First-principles data

Crystal  Space group  Method  Surface energy per unit area [J/m2]
Ce3Be3Al2O12(110) surface  Ia-3d  r2SCAN  1.7